r²SCAN+rVV10 run on tetragonal Zr3GeO8(101) with a fluorite-type PrH2(110) overlayer (remark: this method failed a lab check: work of separation) finished: separation work = 1.97 J m-2
r2SCAN run on Cu2NiGeS4 in C2 finished: me* = 2.50 m₀
r2SCAN run on La4O4Se2S in Amm2, #38, at 600 K finished: median speed of the phonons responsible for heat conduction along the easiest heat-flow direction = 1.7 km/s, median τph (heat carriers, highest-κ direction) = 2.6 ps
r²SCAN+U run on Sr2CoSi2O7 in P-421m finished: average Sr vibrational frequency ωav = 131 cm-1, average Co vibrational frequency ωav = 215 cm-1, average Si vibrational frequency ωav = 588 cm-1, average O vibrational frequency ωav = 474 cm-1
HSE06 run on cubic diamond (C), S–vacancy defect pair (S_{C}–V_{C}) (remark: shallow levels aren't counted) finished: maximum stable charge = 0 e, minimum stable charge = -2 e
r²SCAN+U+rVV10 run on nickel cobalt oxide NiCo5O12 in P-1, #2, at 600 K finished: 50% thermal conductivity accumulation frequency at 100 nm grain size = 188 cm-1, 90% thermal conductivity accumulation frequency at 100 nm grain size = 355 cm-1
PBEsol + SOC run on tantalum germanide Ta2Ge in I4/mcm, #140 finished: room-temperature resistivity = 80 micro-ohm cm; vs measured: Ta2Ge (phase not stated): resistivity 330 μΩ cm (298 K)
PBEsol run on strontium copper oxide Sr2Cu3O5 in Cmmm, #65 finished: electronic DOS in a window of about ±0.4 eV centered on the Fermi energy = 0.265 states/eV per atom
r²SCAN+rVV10 run on mercury tin sulfide Hg2SnS4 in I-42m, #121 finished: lattice thermal conductivity along the most conductive direction at 300 K (BTE, r2SCAN) = 0.92 W/m·K
r2SCAN run on NiGa3 in P-3m1, (11-20) surface, no spin finished: surface formation energy = 1.1 J m-2
r²SCAN+SOC run on magnesium zirconium antimonide MgZrSb in I4/mmm, #139, (001) surface, 14.7 Å film finished: electronic DOS in a window of about ±0.2 eV centered on the Fermi energy = 0.502 states/eV per atom
r²SCAN+rVV10 run on Rb2MnP2S6 in P21/c finished: compression modulus = 22 GPa
r2SCAN run on BaNb5O8 in P4/m, (100) surface, ending in half a plane of Ba over O finished: mean of the two principal surface stresses (tension positive) = 1.4 N/m
r2SCAN run on Nd3Pd5Sn5 intermetallic in C2/m, #12 finished: orbital-resolved DOS at EF for Nd 5d (eV⁻¹ per Nd atom) = 0.55, orbital-resolved DOS at EF for Pd 4d (eV⁻¹ per Pd atom) = 0.24, orbital-resolved DOS at EF for Sn 5s (eV⁻¹ per Sn atom) = 0.037, orbital-resolved DOS at EF for Sn 5p (eV⁻¹ per Sn atom) = 0.36
r2SCAN run on cobalt tungsten nitride Co3WN5 in P3m1, #156 finished: magnetic moment per atom = 0.0 μB/atom
r2SCAN run on iron platinum germanide Fe2PtGe in P4/mmm, #123 finished: logarithmic volume derivative of the magnetic moment = 0.67, bulk modulus under hydrostatic loading = 169 GPa